First-principles data

Compound	Symmetry	System	Theory	Remark	Result
Ge3O4	P42/mbc	substitutional S on the O site, on the 8g position, fractional coordinates 0.33, 0.83, 0.25	r²SCAN with HSE06 band edges	further charges may be stable	(0/+) defect level above the top of the valence band 0.51 eV; (0/+) defect level below the bottom of the conduction band 2.67 eV
mercury cadmium telluride HgCdTe2	P3m1	Te on the Hg site	DD-RSH-CAM	further charges may be stable	(+/2+) defect level above the top of the valence band 0.17 eV; (+/2+) defect level below the bottom of the conduction band 0.70 eV; (0/+) defect level above the top of the valence band 0.34 eV; (0/+) defect level below the bottom of the conduction band 0.53 eV
barium neodymium gallium oxide BaNdGaO4	P212121	interstitial H	HSE06	4f levels left out	(−/+) defect level above the top of the valence band 3.36 eV; (−/+) defect level below the bottom of the conduction band 2.12 eV
beta-Sr2SiO4	-	substitutional Al on the Si site	r²SCAN with HSE06 band edges	-	(−/0) defect level above the top of the valence band 1.37 eV; (−/0) defect level below the bottom of the conduction band 4.97 eV
sulvanite-type Cu3NbS4	-	Nb on the Cu site	r²SCAN with HSE06 band edges	-	(0/+) defect level above the top of the valence band 1.28 eV; (0/+) defect level below the bottom of the conduction band 1.35 eV; (−/0) defect level above the top of the valence band 2.17 eV; (−/0) defect level below the bottom of the conduction band 0.46 eV
strontium aluminum arsenide Sr3AlAs3	Cmce	As on the Al site	HSE06	-	(2−/−) defect level above the top of the valence band 1.34 eV; (2−/−) defect level below the bottom of the conduction band 0.25 eV
alpha-BiTaO4	-	substitutional W on the Ta site	DD-RSH-CAM	-	(0/+) defect level above the top of the valence band 3.74 eV; (0/+) defect level below the bottom of the conduction band 1.48 eV
amorphous GeO2	-	Si on Ge's site, mean over sites	r2SCAN	the same calculation in HSE06 failed its lab check; a learned potential made the glass; only 3 of 6 sites gave a value	(−/0) defect level above the top of the valence band 4.36 eV; (2−/−) defect level above the top of the valence band 3.56 eV
alpha-quartz SiO2	P3221	S on O's site next to interstitial K	HSE06	S_O–K_i(+2) is lower with its parts further apart; S_O–K_i(+1) is lower with its parts further apart	(+/2+) defect level above the top of the valence band 0.54 eV; (+/2+) defect level below the bottom of the conduction band 7.24 eV
La3ZnGaSe7	P63	N on Se's site, site 2b at 1/3 2/3 0.21	r²SCAN+rVV10 with HSE06 band edges	-	(−/0) defect level above the top of the valence band 0.03 eV; (−/0) defect level below the bottom of the conduction band 2.42 eV
CaZn(CO3)2	R-3	Ca interstitial	r²SCAN with HSE06 band edges	further charges may be stable	(0/+) defect level above the top of the valence band 4.14 eV; (0/+) defect level below the bottom of the conduction band 2.04 eV
wurtzite-stannite Cu2ZnSnS4	-	substitutional Al on the Sn site	r²SCAN with HSE06 band edges	-	(−/0) defect level above the top of the valence band 0.07 eV; (−/0) defect level below the bottom of the conduction band 1.15 eV
magnesium cadmium telluride MgCd3Te4	Amm2	Cd vacancy, Wyckoff position 2a (0, 0, 0.5)	HSE06	further charges may be stable	(0/2+) defect level above the top of the valence band 0.36 eV; (0/2+) defect level below the bottom of the conduction band 1.55 eV; (2−/0) defect level above the top of the valence band 0.71 eV; (2−/0) defect level below the bottom of the conduction band 1.20 eV
silver scandium selenide AgScSe2	P-3m1	substitutional N on the Se site	r²SCAN with HSE06 band edges	-	(−/0) defect level above the top of the valence band 0.01 eV; (−/0) defect level below the bottom of the conduction band 1.51 eV
LaAgOTe	P4/nmm	substitutional vanadium on the La site	r²SCAN with HSE06 band edges	further charges may be stable	(−/0) defect level above the top of the valence band 0.90 eV; (−/0) defect level below the bottom of the conduction band 1.49 eV; (2−/−) defect level above the top of the valence band 2.04 eV; (2−/−) defect level below the bottom of the conduction band 0.36 eV
zinc-blende AlP	F-43m	substitutional Be on the Al site	HSE06	-	(−/0) defect level above the top of the valence band 0.14 eV; (−/0) defect level below the bottom of the conduction band 2.15 eV
Ge2As2Te5	P-3m1	As vacancy	HSE06	further charges may be stable	(3−/+) defect level above the top of the valence band 0.02 eV; (3−/+) defect level below the bottom of the conduction band 0.46 eV
InGa3O6	P-1	Ga vacancy, site 2i at 0.11 0.17 0.71	r²SCAN with HSE06 band edges	-	(3−/2−) defect level above the top of the valence band 2.72 eV; (3−/2−) defect level below the bottom of the conduction band 1.04 eV
amorphous ZrO2	-	Ga on Zr's site, mean over sites	HSE06	this method failed its lab check; a learned potential made the glass	(3−/−) defect level above the top of the valence band 4.57 eV; (3−/−) defect level below the bottom of the conduction band 0.64 eV
zircon-type HfSiO4	-	Si on the Hf site	PBE0	-	(0/+) defect level above the top of the valence band 0.99 eV; (−/0) defect level above the top of the valence band 5.59 eV; (2−/−) defect level above the top of the valence band 5.79 eV
silver tantalum oxide Ag2Ta4O11	R-3c	Ta vacancy, crystallographic site 6b, atomic coordinates (0, 0, 0)	r²SCAN with HSE06 band edges	-	(5−/4−) defect level above the top of the valence band 1.57 eV; (5−/4−) defect level below the bottom of the conduction band 2.56 eV
Ca4AsPO	I4mm	As vacancy	HSE06	further charges may be stable	(2+/3+) defect level above the top of the valence band 0.20 eV; (2+/3+) defect level below the bottom of the conduction band 1.83 eV; (+/2+) defect level above the top of the valence band 0.93 eV; (+/2+) defect level below the bottom of the conduction band 1.10 eV; (0/+) defect level above the top of the valence band 2.03 eV; (0/+) defect level below the bottom of the conduction band 0.00 eV
α-Al2O3	-	complex formed by interstitial Cu and substitutional Ga on the Al site	r2SCAN	the host may rearrange around Ga_Al–Cu_i(-1)	(−/+) defect level above the top of the valence band 5.60 eV
barium telluride BaTe	P63/mmc	substitutional Y on the Ba site	HSE06	further charges may be stable	(0/+) defect level above the top of the valence band 1.88 eV; (0/+) defect level below the bottom of the conduction band 0.13 eV